First-principles data

We ran HISS on InGa$_4$Bi$_5$ (I$\bar{4}$m2) and found that its conventional cell volume is 650.3 Å³ and its number of formula units Z is 2.

When Mn$_3$SiC (Cmcm) is calculated with DFT-r2SCAN, the conventional cell volume (20 atoms) is 218.2 Å³.

When Ag$_2$Cu (I4/mmm) is calculated with HSE12s, the conventional cell volume (Z = 2) is 96.19 Å³.

We ran DFT-r2SCAN on NbSe4 (Pccm) and found that its conventional cell volume is 303.9 Å³ and its number of atoms in the cell is 10.

When Ba$_2$Ru$_2$O$_7$ (Fd$\bar{3}$m) is calculated with DFT-r2SCAN, the conventional cell volume (Z = 8) is 1233 Å³.

We ran DFT-r2SCAN on Hf4GaSn2N2 (P63/mmc) and found that its conventional cell volume (18 atoms) is 323.8 Å³ and its volume per atom is 17.99 Å³.

When CdSnO$_2$ (P4/nmm) is calculated with DFT (LDA), the conventional cell volume is 122.4 Å³ and the number of formula units Z is 2.

We ran DFT-r2SCAN on Ca9Ni24H29 (Cmmm) and found that its conventional cell volume is 1143 Å³ and its number of formula units Z is 2.

When TiRh3 (Pm-3m) is calculated with DFT-PBEsol, the conventional cell volume is 54.84 Å³, the number of atoms in the cell is 4 and the volume per atom is 13.71 Å³.

We ran DFT-r2SCAN on CuPt6S14 (P-1) and found that its conventional cell volume is 418.5 Å³, its number of formula units Z is 1 and its volume per atom is 19.93 Å³.

When YMoO$_4$ (C2/c) is calculated with HSE03, the conventional cell volume (Z = 4) is 290.5 Å³ and the volume per atom is 12.10 Å³.

When Pt$_7$Pd (Fm$\bar{3}$m) is calculated with EAM (force field), the conventional cell volume is 479.5 Å³, the number of formula units Z is 4 and the volume per atom is 14.98 Å³.